DFT results

compound	symmetry	functional	result
orthorhombic BiCuTi	Pmma	r2SCAN+rVV10	V_zz(Ti) -4.44 ×10²¹ V/m²; η of the EFG at Ti 0.37; absolute value of the nuclear quadrupole coupling constant of titanium 26.5 MHz; highest ν_NQR(Ti) 5.60 MHz; V_zz(Cu) 4.83 ×10²¹ V/m²; η of the EFG at Cu 0.92
Ir6InB5	C2/m	DFT (r2SCAN)	V_zz(In) 19.8 ×10²¹ V/m²; η of the EFG at In 0.21; absolute value of the nuclear quadrupole coupling constant of indium 371 MHz; highest ν_NQR(In) 61.5 MHz
monoclinic Zn3Mn2Cr4N3	C2/c	DFT (r2SCAN)	V_zz(Mn) -1.20 ×10²¹ V/m²; η of the EFG at Mn 0.21; absolute value of the nuclear quadrupole coupling constant of manganese 9.55 MHz; highest ν_NQR(Mn) 2.84 MHz
rhombohedral Co7Mg3B2	R-3m	DFT (r2SCAN)	V_zz(B) -0.70 ×10²¹ V/m²; η of the EFG at B 0.00; absolute value of the nuclear quadrupole coupling constant of boron 0.692 MHz; highest ν_NQR(B) 0.346 MHz
Na4Li2SnO5	I4mm	DFT (r2SCAN)	V_zz(Na) -1.22 ×10²¹ V/m²; η of the EFG at Na 0.53; absolute value of the nuclear quadrupole coupling constant of sodium 3.07 MHz; highest ν_NQR(Na) 1.61 MHz; V_zz(Li) 0.062 ×10²¹ V/m²; η of the EFG at Li 0.23
hexagonal La3SbN	P63/mmc	r2SCAN+rVV10	V_zz(La) 10.8 ×10²¹ V/m²; η of the EFG at La 0.30; absolute value of the nuclear quadrupole coupling constant of lanthanum 54.0 MHz; highest ν_NQR(La) 11.5 MHz; V_zz(Sb) -0.86 ×10²¹ V/m²; η of the EFG at Sb 0.00
orthorhombic CuCaSrGe2Si	Fmmm	DFT (r2SCAN)	V_zz(Sr) 0.78 ×10²¹ V/m²; η of the EFG at Sr 0.37; absolute value of the nuclear quadrupole coupling constant of strontium 5.72 MHz; highest ν_NQR(Sr) 0.942 MHz; V_zz(Ca) -0.24 ×10²¹ V/m²; η of the EFG at Ca 0.74
monoclinic Ca6As2PS	P21/c	r2SCAN+rVV10	V_zz(S) -2.28 ×10²¹ V/m²; η of the EFG at S 0.74; absolute value of the nuclear quadrupole coupling constant of sulfur 3.83 MHz; highest ν_NQR(S) 2.08 MHz